Computed values

r2SCAN gives CuLi3O3 [P42/mnm, #136] a root mean square atomic displacement (Li, ∥ c, 298 K) of 0.102 Å, an rms vibrational amplitude of lithium in a direction perpendicular to c at 298 K of 0.130 Å, a root mean square atomic displacement (Cu, ∥ c, 298 K) of 0.081 Å, an rms vibrational amplitude of copper in a direction perpendicular to c at 298 K of 0.074 Å, a root mean square atomic displacement (O, ∥ c, 298 K) of 0.095 Å and an rms vibrational amplitude of oxygen in a direction perpendicular to c at 298 K of 0.085 Å.

r²SCAN+rVV10 gives CrP2S7 [C2, #5] (temperature: 300 K) (remark: metallic, and in good metals electrons carry most of the heat; the lattice part leaves out scattering by electrons, so may be too high) a lattice component of thermal conductivity (κ_l) of 1.0 W/mK, a lattice contribution to thermal conductivity in the isotopically pure limit of 1.0 W/mK, a lattice thermal conductivity including grain-boundary scattering (100 nm grains) of 0.89 W/mK, a lattice contribution to the thermal diffusivity of 0.71 mm²/s, a constant-volume heat capacity of 1.45 MJ/(m³ K) and a mode-heat-capacity-weighted average anharmonic linewidth as a percentage of frequency of 5.1.

PBEsol gives TiO2 [Pna21] (+2% uniaxial strain along [010], other dimensions held) a mean distance to the closest neighbouring atom of 1.816 Å, a shortest O nearest-neighbour distance of 1.816 Å and a d_max from O to its first coordination shell of 1.816 Å.

r²SCAN+U gives CoF5Zn [P21/c, #14] a magnitude of C_Q(Co) of 188 MHz and a frequency of the uppermost Co NQR line of 40.1 MHz.